Simulation summary

DFT (r2SCAN) run on YScO3 in P6_3cm, No. 185 finished: computed band gap = 3.68 eV [measured: YScO3 (phase not stated): band gap = 5.8 eV (film, co-sputtered on Ge)]
r²SCAN+rVV10 run on In7GaSb8 in F-43m finished: formation energy = -0.20 eV/atom
DFT (r2SCAN) run on Tl2PdCl3Br in Amm2, +1.6% uniaxial strain along [001] finished: energy relative to the unstrained cell = 0.403 meV/atom, uniaxial stress, positive in tension = 0.255 GPa
r²SCAN+rVV10 run on Fd-3m YPt2(110) on Imm2 Cu2SnTe3(010) finished: work of separation = 1.63 J/m², shortest distance across = 2.54 Å, contact potential = -0.451 eV
r²SCAN+rVV10 run on hexagonal Co (0001)/tetragonal ZrO2 (101) (remark: this method failed a lab check: work of separation) finished: work of separation = 1.37 J/m²
DFT (r2SCAN) run on V6Mo5Al in Immm finished: elastic constant (C44) = 59.4 GPa, elastic constant (C55) = 109 GPa, elastic constant (C66) = 58.4 GPa
DFT (r2SCAN) run on CaZnOS in Cmc2_1, No. 36, calculated at 300 K finished: lattice thermal conductivity within one 100 nm grain (a) = 5.3 W/(m K), lattice thermal conductivity within one 100 nm grain (b) = 3.2 W/(m K), lattice thermal conductivity within one 100 nm grain (c) = 3.9 W/(m K)
hybrid DFT (HSE06) run on TiPd2Au4(100) surface in C2/m, No. 12, 9.0 Å thick film finished: work function = 4.81 eV
DFT (r2SCAN) run on Pd3AuZn4 in P4/mmm, No. 123 finished: colour CIELAB (L*) = 83, colour CIELAB (a*) = 4, colour CIELAB (b*) = 14, colour CIELAB (C*) = 14
r²SCAN with independent particles and HSE06's gap, where absorption reaches 1 per μm run on Li2B2Se5 in Cmcm, gap: HSE06, wavelength: 589, thickness: 500 (remark: 0.35 eV above the gap) finished: photon energy at which absorption reaches 1 per μm = 3.17 eV
DFT (r2SCAN) run on NbCoGa in P-62m, No. 189 finished: reflectance (450 nm) = 57 %, reflectance (550 nm) = 58 %, reflectance (633 nm) = 57 %, reflectance (650 nm) = 58 %
r²SCAN+rVV10 shifted to the HSE06 gap run on C18H14BrN in P1, No. 1 finished: refractive index at 589 nm (along b) = 1.78, refractive index at 589 nm (at 39° from c) = 1.89, refractive index at 589 nm (at 22° from a) = 2.01
DFT (r2SCAN) run on RbBe2PH2 in Cmcm, No. 63 finished: nearest neighbours (Be–H) = 1.52 Å, nearest neighbours (Be–P) = 2.16 Å, nearest neighbours (Rb–H) = 3.13 Å
DFT (r2SCAN) run on HgBeS2 in Pna21, at 600 K finished: lattice thermal conductivity (a) = 0.98 W/(m K), lattice thermal conductivity (b) = 1.0 W/(m K), lattice thermal conductivity (c) = 0.94 W/(m K)
rSCAN run on UN2(111) surface in Fm-3m, No. 225, 9.0 Å thick film finished: surface ionization energy = 5.72 eV
DFT (r2SCAN) run on La2MnIr4Si3 in P-4m2 finished: log moment slope with log volume = 0.76, hydrostatic bulk modulus = 165 GPa